{"compound": "cubic GaMoCo2", "space_group": "Fm-3m", "method": "r2SCAN", "net spin moment [μ_B/atom]": 0.75}
{"compound": "tetragonal Fe2Ra2O5", "space_group": "P4/mmm", "method": "r²SCAN+U", "net spin moment [μ_B/atom]": 0.00}
{"compound": "monoclinic iron(III) arsenate", "method": "r²SCAN+U", "net spin moment [μ_B/atom]": 0.00}
{"compound": "V2S9", "space_group": "C2/c", "method": "r²SCAN+rVV10", "net spin moment [μ_B/atom]": 0.00}